Computed values

| compound | space group | case | theory | remark | result |
|---|---|---|---|---|---|
| Li4SeO5 | C2/c | (001) surface plane, top layer Li, then O and Li, from the bulk band edges | r2SCAN | - | valence band maximum below the vacuum level 5.75 eV |
| Er3CuSiS7 | P6_3 | - | HSE06 | 4f levels left out | calculated energy gap 2.85 eV |
| cobalt cyanamide | P6_3/mmc | neutral missing cobalt atom, 32-atom cell, chemical potentials of the pure elements | HSE06 | doubtful: it includes the strain energy of another functional's geometry | formation energy E_f -1.34 eV |
| Li4PbPtO6 | C2 | - | r2SCAN shifted to the HSE06 gap | - | static refractive index n(0) 2.18; ε_∞ 4.74; real refractive index (589 nm) 2.27; Δn (long-wavelength limit) 0.164; birefringence (λ = 589 nm) 0.204; Abbe number V_d 16 |
| BaCaMo2O8 | I-4 | - | LDA | - | atomic volume 13.9 A^3/atom |
| Bi24Ta2O41 | P222 | - | r2SCAN | - | largest squared coupling factor of the longitudinal thickness mode 0.6 %; maximum longitudinal piezoelectric coefficient d_33 11.2 pC/N; piezoelectric coefficient e_33 along the direction of its maximum 0.49 C m⁻²; largest thin-film transverse piezoelectric coefficient e31,f 1.44 C m⁻²; highest longitudinal piezoelectric g constant 23.1 mV m/N; highest thin-film figure of merit for energy harvesting (e31,f²/ε) 3.2 GPa |
| Li4Y3UTe8 | R-3m | - | r2SCAN+rVV10 | - | m_e* (DOS) 0.89 m₀; electron effective density of states (Nc) at 300 K 2.1e+19 cm^-3; CB1–CB2 separation within the CBM spin channel 0.00 eV; hole effective mass 26 m₀; density-of-states mass m_d* for holes 12 m₀; valence-band effective DOS at 300 K 1.1e+21 cm^-3 |
| Sn2OF5 | C2/m | - | r2SCAN | - | Fröhlich coupling constant α for electrons 3.82; polaronic binding energy of a conduction electron 156 meV; electron-polaron mass m_pol 1.2 m₀; hole Fröhlich parameter α_h 8.70; average longitudinal optical (LO) phonon energy 39 meV |
| Y4SiTe2Se | P2/m | - | r2SCAN+rVV10 | - | mean interband ε″ (800–2500 nm) 6.9 |
| VMnAl2 | F-43m | -1% uniaxial strain along [110] | PBEsol | - | softest optical mode frequency at q = 0 (negative if unstable) 208.8 cm-1 |
| La2Mg4CuAg | Amm2 | - | r2SCAN | - | atomic volume 24.4 A^3/atom |
| Sr2Au3Zn | Fmmm | - | r2SCAN | - | hyperbolic bandwidth 0.00 eV; mean interband ε″ (800–2500 nm) 12 |